With r2SCAN+U+rVV10, we obtain for Zn5O10As2 (space group P-1) a total magnetic moment of 0.00 μB per formula unit.